DFT results

| compound | symmetry | case | theory | result |
|---|---|---|---|---|
| α-bismuth trioxide | P21/c | Pb on the Bi site, 4e site (0.02, 0.18, 0.36) | DD-RSH-CAM | (+/-) thermodynamic transition level above the valence band edge 1.32 eV; (+/-) thermodynamic transition level below the conduction band edge 2.57 eV |
| Rb2SeBr4 | I4/mmm | - | r2SCAN+rVV10 | conduction-band effective mass parallel to the ab plane 0.46 m_e; effective electron mass in the c direction 29 m_e |